Calculated properties

1. strontium zirconium oxide (Pnma, no. 62): PBE0 conventional cell volume (20 atoms) 275.8 Å³
2. MgZrNi2Sb2 (P-4m2): GGA-PBE conventional cell volume (Z = 1) 114.9 Å³